At the scattering in proportion to the density of states in r²SCAN with spin-orbit coupling level, AuSbTe in C2/c (temperature: 600) shows a thermoelectric power of the undoped compound at 600 K, with relaxation time inversely proportional to the density of states of -199 μV K⁻¹.